Simulation summary

crystal	space group	theory	cell volume V [Å³]	number of atoms in the cell
Ga₃PAs₂	Imm2	r2SCAN	264.9	12
ordered BeSe₀.₂₅S₀.₇₅	P4̄3m	r2SCAN	120.7	8